Calculated properties

Compound	Symmetry	System	Method	Result
In₃MgLa₁₂	P4/mmm	-	r²SCAN	formation energy -0.3 eV per atom
InBa₂AsO	P2₁/m	-	r²SCAN+rVV10	electrons per atom (filled shells, As 4s) 1.7; band centre from the valence band top (filled shells, As 4s) -10.01 eV; electrons per atom (filled shells, As 4p) 4.3; band centre from the valence band top (filled shells, As 4p) -1.84 eV; electrons per atom (filled shells, O 2p) 5.2; band centre from the valence band top (filled shells, O 2p) -3.25 eV
NpRb₅O₆	C2/m	-	r²SCAN shifted to the HSE06 gap + SOC	onset of direct absorption at 1 per μm 3.41 eV; calculated onset above band gap 0.43 eV; onset of direct absorption at 10 per μm 4.58 eV; direct absorption at 589 nm 0.00 per μm; efficiency of an ideal solar cell 0.5 μm thick by direct absorption 2.2 %
pyrite-type GeN₂	Pa3̄	nitrogen-site vacancy, Δμ from equilibrium with the host's decomposition products	r²SCAN with HSE06 band edges	formation energy with Fermi level in mid gap 1.85 eV